With PET-OMat-S (machine-learned potential), we obtain for In₄PAs₂Sb [P4̄m2, No. 115] a softest optical mode frequency at q = 0 (negative if unstable) of 39.35 cm⁻¹.
Calculations on yttrium sulfide (Y₂S₃) [Fddd, No. 70] with DFT (r2SCAN) yield a softest optical mode frequency at q = 0 (negative if unstable) of 53.22 cm⁻¹, a mean clamped-ion dielectric constant of 5.359 and a n_∞ (orientational average) of 2.315. Experimentally, Y2S3 (P21/m) has a refractive index of 2.61 (at 589 nm).